First-principles data

formula	space group	method	result
C13H14N2O3S	P-1	r2SCAN+rVV10	average Bader charge of C 0.31 e; average Bader charge of H 0.16 e; average Bader charge of O -1.21 e; average Bader charge of N -1.31 e; average Bader charge of S -0.06 e
Bi8Te3	R-3m	r2SCAN+rVV10	average Bader charge of Bi 0.20 e; average Bader charge of Te -0.54 e
BaMgAg2Ga	Imm2	DFT (r2SCAN)	average Bader charge of Ba 1.23 e; average Bader charge of Mg 1.38 e; average Bader charge of Ag -0.85 e; average Bader charge of Ga -0.91 e
Ag5Cr2F12	C2/m	r2SCAN+U	average Bader charge of Ag 0.90 e; average Bader charge of Cr 2.04 e; average Bader charge of F -0.71 e
C30H39N3O7	P1	r2SCAN+rVV10	average Bader charge of C 0.32 e; average Bader charge of H 0.07 e; average Bader charge of O -1.20 e; average Bader charge of N -1.28 e
Ti6ZnAs2	P-62m	DFT (r2SCAN)	average Bader charge of Ti 0.99 e; average Bader charge of Zn -2.01 e; average Bader charge of As -1.96 e
CaMg2MnH8	P-3m1	DFT (r2SCAN)	average Bader charge of Ca 1.55 e; average Bader charge of Mg 1.67 e; average Bader charge of Mn 0.37 e; average Bader charge of H -0.66 e
YbCd2	P63/mmc	DFT (r2SCAN)	average Bader charge of Yb 1.23 e; average Bader charge of Cd -0.62 e
La2Y3Mg	P-1	DFT (r2SCAN)	average Bader charge of La -0.15 e; average Bader charge of Y 0.43 e; average Bader charge of Mg -0.99 e
Ta2TeS3	Imm2	r2SCAN+rVV10	average Bader charge of Ta 1.69 e; average Bader charge of Te -0.41 e; average Bader charge of S -0.99 e
AgMgSn2Te4	P2/m	r2SCAN+rVV10	average Bader charge of Ag 0.22 e; average Bader charge of Mg 1.61 e; average Bader charge of Sn 0.75 e; average Bader charge of Te -0.83 e
NdRhGe2	Cmcm	DFT (r2SCAN)	average Bader charge of Nd 1.59 e; average Bader charge of Rh -0.97 e; average Bader charge of Ge -0.31 e
Ba2Pd5Sb4	Fmmm	r2SCAN+rVV10	average Bader charge of Ba 1.33 e; average Bader charge of Pd -0.53 e; average Bader charge of Sb 0.00 e
MnRh5S	P4/mmm	DFT (r2SCAN)	average Bader charge of Mn 0.95 e; average Bader charge of Rh -0.11 e; average Bader charge of S -0.41 e
K2Zn2Be3F12	P213	DFT (r2SCAN)	average Bader charge of K 0.92 e; average Bader charge of Zn 1.55 e; average Bader charge of Be 1.78 e; average Bader charge of F -0.86 e
Hf2AlGe4	P-4m2	DFT (r2SCAN)	average Bader charge of Hf 1.51 e; average Bader charge of Al 1.49 e; average Bader charge of Ge -1.13 e
C10H16N6S	P-1	r2SCAN+rVV10	average Bader charge of C 0.43 e; average Bader charge of H 0.10 e; average Bader charge of N -0.97 e; average Bader charge of S -0.10 e
LaTeCl	P4/nmm	r2SCAN+rVV10	average Bader charge of La 1.88 e; average Bader charge of Te -1.11 e; average Bader charge of Cl -0.76 e
Y2Ni3CuSn4	P-4m2	DFT (r2SCAN)	average Bader charge of Y 1.72 e; average Bader charge of Ni -0.71 e; average Bader charge of Cu -0.40 e; average Bader charge of Sn -0.22 e
Ba3MgZn	Cmcm	DFT (r2SCAN)	average Bader charge of Ba 0.81 e; average Bader charge of Mg -1.06 e; average Bader charge of Zn -1.37 e
Mg14CoAlO16	Pmmm	r2SCAN+U	average Bader charge of Mg 1.74 e; average Bader charge of Co 0.68 e; average Bader charge of Al 2.57 e; average Bader charge of O -1.73 e
PdPt2Al2	P4/mbm	DFT (r2SCAN)	average Bader charge of Pd -0.31 e; average Bader charge of Pt -1.98 e; average Bader charge of Al 2.13 e
Y4Pt3	R-3	DFT (r2SCAN)	average Bader charge of Y 1.67 e; average Bader charge of Pt -2.23 e
KBa2MnCl8	P-1	r2SCAN+U+rVV10	average Bader charge of K 0.89 e; average Bader charge of Ba 1.62 e; average Bader charge of Mn 1.59 e; average Bader charge of Cl -0.71 e
LiScIn4S8	R3m	DFT (r2SCAN)	average Bader charge of Li 0.89 e; average Bader charge of Sc 1.90 e; average Bader charge of In 1.45 e; average Bader charge of S -1.07 e
Zr2VAg	P4/mmm	DFT (r2SCAN)	average Bader charge of Zr 0.84 e; average Bader charge of V -0.54 e; average Bader charge of Ag -1.15 e
Zr2NbPd9	P4/mmm	DFT (r2SCAN)	average Bader charge of Zr 1.81 e; average Bader charge of Nb 1.39 e; average Bader charge of Pd -0.56 e
BaMg2AgAu	I4mm	DFT (r2SCAN)	average Bader charge of Ba 1.25 e; average Bader charge of Mg 1.34 e; average Bader charge of Ag -1.73 e; average Bader charge of Au -2.20 e
K3La2AcS6	C2/m	r2SCAN+rVV10	average Bader charge of K 0.81 e; average Bader charge of La 1.93 e; average Bader charge of Ac 2.06 e; average Bader charge of S -1.39 e
YRh3	P63/mmc	DFT (r2SCAN)	average Bader charge of Y 1.74 e; average Bader charge of Rh -0.58 e
C16H13N3O5	P21	r2SCAN+rVV10	average Bader charge of O -0.63 e
Ag2NiScF7	Imm2	r2SCAN+U	average Bader charge of Ag 0.81 e; average Bader charge of Ni 1.51 e; average Bader charge of Sc 2.25 e; average Bader charge of F -0.77 e